Computed values

compound, space group, method, static dielectric constant ε_0
Sr2NbMoO6, C2/m, r2SCAN+U and HSE06, 22.5